{"formula": "Ba3P4", "sg": "Fdd2", "xc": "r2SCAN", "ΔHf [eV per atom]": -1.2}
{"formula": "YScGaN3", "sg": "Imm2", "case": "at 10 gigapascals", "xc": "LAK", "hole effective mass (harmonic mean over directions) [mₑ]": 0.516}
{"formula": "ZrAl3-type Pd3In", "sg": "I4/mmm", "xc": "r2SCAN", "ρa(300 K) [micro-ohm cm]": 8.3, "resistivity parallel to c at 300 K [micro-ohm cm]": 9.4}
{"formula": "K2GaBC2", "sg": "C2/m", "xc": "PBEsol", "ΔHf [eV per atom]": 0.4}
{"formula": "ordered CaGa1.5Al0.5", "sg": "Cm", "xc": "r2SCAN", "bare plasma frequency ωpl [eV]": 3.23, "rms Fermi velocity ⟨v_F²⟩^(1/2) [×10⁵ m/s]": 5.67, "λ × ρ0 [×10⁻¹⁶ Ω m²]": 28.7, "min. plasma freq. [eV]": 2.69, "highest plasma frequency ωp in any direction [eV]": 3.57, "ρλ along the most favorable axis [×10⁻¹⁶ Ω m²]": 24.9}
{"formula": "InAl2BSb4", "sg": "R3m", "xc": "PBEsol", "lowest optical phonon frequency at Γ (imaginary shown as negative) [1/cm]": 31.23}
{"formula": "a-Te83Si17", "xc": "r2SCAN+rVV10", "remark": "a learned potential made the glass", "harmonic vibrational heat capacity per unit mass at 100 K [J/(g K)]": 0.170, "harmonic vibrational heat capacity per unit mass at 150 K [J/(g K)]": 0.192, "harmonic vibrational heat capacity per unit mass at 200 K [J/(g K)]": 0.204, "harmonic vibrational heat capacity per unit mass at 250 K [J/(g K)]": 0.210, "harmonic vibrational heat capacity per unit mass at 300 K [J/(g K)]": 0.214, "harmonic vibrational heat capacity per unit mass at 400 K [J/(g K)]": 0.219}
{"formula": "Cs2KY4CuTa8O28", "sg": "C2", "xc": "HSE06", "V/N [Å³/atom]": 15}
{"formula": "LaBiO3", "sg": "Pnma", "xc": "r2SCAN", "specific heat at constant volume at 298 K [J/(g K)]": 0.274}
{"formula": "β-Bi2Mo2O9", "xc": "LDA", "electronic dielectric constant": 5.74}
{"formula": "AgTaS3", "sg": "Pnma", "xc": "r2SCAN", "electron effective mass along the b axis [mₑ]": 0.57, "effective mass of electrons along the crystallographic c axis [mₑ]": 24, "me*[100] [mₑ]": 33}
{"formula": "BaLaAuTe3", "sg": "Pnma", "xc": "r2SCAN+rVV10 shifted to the HSE06 gap", "theoretical energy difference ΔE (absorption onset minus band gap) [eV]": 0.52, "photon energy at which the direct absorption coefficient reaches 10 μm⁻¹ [eV]": 2.59, "589 nm absorption coefficient due to k-conserving transitions [per μm]": 3.0, "theoretical maximum power conversion efficiency of a 0.5 μm thick solar cell from direct absorption [%]": 18.2}
{"formula": "Na3InCr2O6", "sg": "C2/m", "xc": "HSE06", "largest unsigned sphere-projected magnetic moment among chromium sites [μ_B]": 2.52}
{"formula": "Ba2Pd2Ga", "sg": "C2/c", "xc": "r2SCAN", "ε2^inter(3 eV)": 7.9, "ε2^inter(5 eV)": 4.9}
{"formula": "Sc2IrSn", "sg": "P4/mmm", "xc": "r2SCAN", "phonon resistivity ρph perpendicular to c at T = 300 K [micro-ohm cm]": 32.89, "c-axis electron-phonon resistivity at 300 K [micro-ohm cm]": 24.64, "λ": 0.386, "electronic mean free path at T = 300 K [nm]": 5.682}
{"formula": "Y3Pd2Mg", "sg": "P4/mmm", "xc": "PBEsol+DMFT", "maximum PM-phase persistent d-shell moment [μ_B]": 0.000, "highest instantaneous on-site magnetic moment of the d electrons [μ_B]": 0.749, "mass enhancement factor": 1.005}
{"formula": "CuNiRhO4", "sg": "Imma", "xc": "r2SCAN+U", "net magnetic moment μ [Bohr magnetons per atom]": 0.0}
{"formula": "Na2PtO3", "sg": "Fddd", "xc": "r2SCAN", "B0 [GPa]": 115}
{"formula": "Cs2GeP4O13", "sg": "P-1", "xc": "r2SCAN", "distance to the convex hull [meV per atom]": 0.0, "E_coh per atom [eV per atom]": 5.12, "crystallographic density Dx [g/cm3]": 3.61, "lab value": "density = 3.66 g/cm³ (triclinic, single crystal, 298 K, calculated from X-ray cell, single-crystal X-ray diffraction)"}
{"formula": "MnSbTe", "sg": "P3m1", "xc": "r2SCAN+rVV10", "nearest-neighbour bond length d(Mn–Te) [Å]": 2.69, "nearest-neighbour bond length d(Mn–Sb) [Å]": 2.71}
{"formula": "YNbAl4", "sg": "F-43m", "xc": "r2SCAN", "elastic tensor component C11 [GPa]": 234, "elastic tensor component C12 [GPa]": 52.7, "elastic tensor component C44 [GPa]": 81.1}
{"formula": "MnPd4Au4", "sg": "I4/mmm", "xc": "r2SCAN", "largest atom-resolved magnetic moment [μ_B]": 4.27, "saturation magnetization [T]": 0.37, "magnitude of the spin polarisation of the Fermi-level density of states [%]": 12, "energy advantage of parallel spin alignment over the best alternative arrangement [meV per magnetic atom]": 37}
{"formula": "ordered Mg0.8Zn0.2Se", "sg": "R-3m", "xc": "r2SCAN", "theoretical smallest direct gap [eV]": 1.944}
{"formula": "Cu2CdSiS4", "sg": "Pmn21", "case": "Li on Cd's site", "xc": "r2SCAN with HSE06 band edges", "(0/1-) CTL above the VBM [eV]": 0.13, "(0/1-) CTL below the CBM [eV]": 2.20}
{"formula": "ordered Mg0.25Cd0.75S0.5Se0.5", "sg": "R3m", "case": "at 1.5 gigapascals", "xc": "r2SCAN+D3(BJ)-ATM", "theoretical smallest direct gap [eV]": 1.414}
{"formula": "WMoO6", "sg": "R3m", "case": "holes", "xc": "r2SCAN with spin–orbit coupling", "absolute Seebeck coefficient S(T = 900 K) at doping level N = 1e+18 cm⁻³ [μV/K]": 854, "absolute Seebeck coefficient S(T = 900 K) at doping level N = 1e+19 cm⁻³ [μV/K]": 656, "absolute Seebeck coefficient S(T = 900 K) at doping level N = 1e+20 cm⁻³ [μV/K]": 457, "absolute Seebeck coefficient S(T = 900 K) at doping level N = 1e+21 cm⁻³ [μV/K]": 259}
{"formula": "LaRh2SbP", "sg": "P4/nmm", "xc": "r2SCAN", "remark": "metallic, and in good metals electrons carry most of the heat", "B/G": 2.21, "longitudinal elastic wave velocity (vl) [km s⁻¹]": 5.09, "vt [km s⁻¹]": 2.70, "average elastic wave velocity vm [km s⁻¹]": 3.02, "Debye temperature [K]": 334, "minimum phonon thermal conductivity [W m-1 K-1]": 0.81}
{"formula": "NaAs", "sg": "P2_1/c", "xc": "r2SCAN", "elastic shear modulus [GPa]": 15.8, "modulus of elasticity [GPa]": 39.9, "Poisson's ratio": 0.27, "crystallographic density Dx [g/cm3]": 3.47, "bulk modulus [GPa]": 28.4, "elastic anisotropy index Aᵁ": 0.29}
{"formula": "Fe2BP3O12", "sg": "P6_3/m", "case": "(10-12) slab, O termination above half a layer of O, half a layer of O, half a layer of O, P, P, Fe and 2 O, from the bulk band edges", "xc": "r2SCAN+U", "surface ionization potential (IP) [eV]": 9.8}
{"formula": "Hf6Ge11", "sg": "P1", "xc": "a learned potential, on a structure that the potential relaxed and DFT didn't", "volume after relaxation with a machine-learning interatomic potential instead of DFT [Å³/atom]": 18.24, "MLIP formation energy (MLIP-relaxed structure, no DFT relaxation) [eV per atom]": -0.510, "MLIP energy above competing phases (MLIP-relaxed structure, no DFT relaxation) [meV per atom]": 51}
{"formula": "K3VS4", "sg": "Pnma", "xc": "r2SCAN+rVV10", "specific heat at constant volume at 298 K [J/(g K)]": 0.614}
{"formula": "BaGe2O5", "sg": "Cmce", "xc": "r2SCAN", "a-axis lattice thermal conductivity at 300 K (r2SCAN, phonon BTE) [W m-1 K-1]": 6.52, "κL along b at 300 K (r2SCAN, phonon BTE) [W m-1 K-1]": 5.25, "lattice thermal conductivity κL in the c direction at 300 K from the phonon BTE with the r2SCAN functional [W m-1 K-1]": 2.41, "phonon MFP at 50% of cumulative κL at 300 K from the Boltzmann transport equation with r2SCAN [nm]": 37.6, "mean κ_lat at 300 K with no phonon–isotope scattering (r2SCAN phonon BTE) [W m-1 K-1]": 4.76, "r2SCAN BTE 4ph share of heat-carrying phonon scattering at T = 300 K [%]": 5.0}